With r²SCAN+U, we obtain for Ra₂TaMoO₆ (Fm3̄m, #225) a Mo spin moment magnitude (with SOC) of 1.74 μB.